crystal & space group & theory & result \\
\hline
RbNdTe4 & P4/nbm, No. 125 & PBE & cell volume V 453.0 Å³; number of formula units Z 2 \\
Zn$_{3}$P$_{2}$ & No. 206 & r2SCAN & unit-cell volume (80 atoms) 1460 Å³; volume per atom 18.25 Å³ \\
Mg5TeSe3S & R-3m & r2SCAN & unit cell volume (hexagonal axes) 2521 Å³; number of formula units Z 12; volume per atom 21.01 Å³ \\
Mn4AgAu & P4/mmm & r2SCAN & unit cell volume 93.96 Å³; number of formula units Z 1 \\
InGeS$_{3}$ & No. 162 & LDA & unit cell volume (Z = 2) 212.5 Å³; volume per atom 21.25 Å³ \\
Al$_{2}$Mg$_{6}$N & No. 225 & PET-OMat-S (machine-learned potential) & unit cell volume (36 atoms) 658.5 Å³; volume per atom 18.29 Å³ \\
InCoHf$_{6}$ & No. 99 & r2SCAN & unit cell volume 165.2 Å³; number of formula units Z 1; volume per atom 20.65 Å³ \\
Ba$_{2}$AsCl & No. 141 & r²SCAN+rVV10 & unit-cell volume (16 atoms) 572.0 Å³ \\
A15 V3Pd & Pm-3n & PBEsol & unit cell volume 107.1 Å³; number of formula units Z 2 \\
Cs$_{2}$ZnBrF$_{3}$ & P4mm & r²SCAN+rVV10 & volume of the unit cell (Z = 1) 160.9 Å³; volume per atom 22.98 Å³ \\
Ce$_{3}$BaS$_{6}$ & No. 11 & r²SCAN+rVV10 & unit-cell volume (20 atoms) 531.4 Å³ \\
Al$_{2}$CuCo & No. 123 & OFR2 & unit cell volume 47.98 Å³; number of formula units Z 1 \\
NiRh$_{2}$ & No. 59 & r²SCAN+rVV10 & volume of the conventional unit cell 76.34 Å³; number of formula units Z 2 \\
AuPtFe & No. 99 & r2SCAN & conventional cell volume (6 atoms) 90.90 Å³; volume per atom 15.15 Å³ \\
NiRhSr & No. 74 & HISS & volume of the conventional unit cell 210.5 Å³; number of atoms in the cell 12 \\
NbH$_{2}$P$_{2}$O$_{6}$ & No. 2 & r²SCAN+rVV10 & volume of the conventional unit cell 132.0 Å³; number of formula units Z 1 \\
Ge$_{3}$O$_{9}$B$_{2}$ & No. 187 & PBE & unit cell volume (14 atoms) 380.9 Å³ \\
SrHfIrAl & F-43m & SCAN & volume of the unit cell 299.0 Å³; number of atoms in the cell 16 \\
Ti$_{3}$Se$_{2}$ & No. 139 & rVV10 & unit-cell volume (Z = 2) 192.0 Å³; volume per atom 19.20 Å³ \\
CsAsO$_{3}$ & No. 14 & r2SCAN & unit-cell volume 409.2 Å³; number of formula units Z 4 \\
WN & Pm-3m & r2SCAN & unit cell volume (Z = 3) 68.94 Å³; volume per atom 11.49 Å³ \\
Zn$_{7}$Ta & No. 225 & r2SCAN & cell volume V (Z = 4) 473.1 Å³ \\
Ni$_{2}$ZrP$_{2}$ & No. 139 & r2SCAN & unit-cell volume 129.0 Å³; number of atoms in the cell 10 \\
Sn$_{3}$Ge$_{7}$Si$_{2}$ & No. 8 & rev-vdW-DF2 & cell volume (24 atoms) 630.3 Å³; volume per atom 26.26 Å³ \\